Simulation summary

Formula  Space group  Case  Functional  Cell volume per atom [Å^3/atom]
tetragonal CaZrTiIr$_{2}$  I-4m2, #119  -  r2SCAN  20.9
monoclinic ZrMoWO$_{8}$  Cm, #8  P = 6 GPa  MACE-MPA-0 (machine-learned potential)  13.6
orthorhombic RaSrSi  Pnma, #62  -  r2SCAN  37.9
AlB2-type NbB2  P6/mmm  -  LDA  9.0